Computed values

## TiPd4Zn3 (Im-3m), (111) surface
r2SCAN results
specific surface energy: 1.50 J/m²

## C14H12MnNO3 (P-1)
r²SCAN+rVV10 results
formation energy: -0.20 eV/atom

## KBiF6 (Ia-3)
r2SCAN results
energy above the convex hull: 0.0 meV atom⁻¹
cohesive energy (E_coh): 3.44 eV/atom
theoretical density: 4.38 g/cm3
formation energy with SOC: -2.319 eV/atom

## CuRu2Sc4 (R-3m)
r2SCAN results
formation energy: -0.41 eV/atom